Mo9Ni7P6 in P-1 | r²SCAN | shortest Ni–P distance: 2.17 Å | shortest Mo–P distance: 2.43 Å
YScAlInN4 in Cm | PBEsol | bulk modulus B_0: 191 GPa
Ra2AmB6O12 in R-3 | r²SCAN | calculated band gap E_g: 0.00 eV
Sc8P3Se4S in R-3m | r²SCAN | mean imaginary part of the interband dielectric function from 800 to 2500 nm: 7.6
ZrPdAl5 in P4/mmm | r²SCAN | unscreened plasma energy of the conduction electrons: 4.90 eV | lowest unscreened intraband plasma energy over electric-field directions: 3.25 eV | energy of the lowest plasmon mode: 16.34 eV | solar absorptivity of the opaque material: 43 % | daylight transmission at 10 nm thickness: 24 % | spectral width of the hyperbolic regime: 0.00 eV
Sn2O(CN2) in Pccn, Sb substituting for Sn (Sb_Sn), in equilibrium with the phases into which the crystal would decompose | r2SCAN with HSE06 band edges (remark: further charges may be stable) | formation energy at the VBM for charge state -1: 2.85 eV | formation energy at the VBM for charge state -2: 4.32 eV | formation energy at the VBM for charge state -3: 5.70 eV
Ni2PtGe4 in R-3m | r²SCAN | Ge 4p PDOS per atom integrated over occupied states: 2.7 | band center ε_4p − E_F of occupied Ge states: -4.21 eV
LaPd2H3 in Cc | r²SCAN | shortest Pd–H distance: 1.77 Å | shortest La–H distance: 2.63 Å
(100)-oriented AgIBr2 surface in C2/m, 14.7 Å film | r²SCAN | surface ionization potential (IP): 5.91 eV
SiGe3N4O2 in P1, +1.5% biaxial strain in the (001) plane | evGW@r2SCAN | calculated band gap E_g: 6.05 eV
ordered MnSe1.5S0.5 in Pm | r2SCAN+rVV10 | enthalpy of formation: -0.71 eV atom⁻¹
SrCdGe in Pnma | r²SCAN | Sr 4d PDOS at E_F (states/eV/Sr atom): 0.096 | Cd 4d PDOS at E_F (states/eV/Cd atom): 0.003 | Ge 4s PDOS at E_F (states/eV/Ge atom): 0.009 | Ge 4p PDOS at E_F (states/eV/Ge atom): 0.098
AlP(110) (F-43m) deposited on BaF2(111) (Fm-3m) | r2SCAN+rVV10 with HSE06 band edges | valence-band offset (AlP minus BaF2): 5.36 eV | conduction-band offset (AlP minus BaF2): -1.21 eV
Fe2CoNiB4 in Pm, Pm order | RPA@PBEsol (remark: doubtful: it includes the strain energy of another functional's geometry) | ΔE relative to the Amm2 configuration: -3.951 meV per atom
Y5Hf3As8 in R-3m, P substituting for As (P_As) (next to 3 Hf and 3 Y), 1 in 16 | r²SCAN | substitution energy E_sub: -0.23 eV
Ca4Ta2O9 in P2_1/c, W substituting for Ta (W_Ta), site 4e at 0.33 0.51 0.16 | r2SCAN with HSE06 band edges (remark: further charges may be stable) | number of unpaired electrons in the +1 charge state: 0.00 | number of unpaired electrons in the 0 charge state: 1 | number of unpaired electrons in the -1 charge state: 2 | number of unpaired electrons in the -2 charge state: 3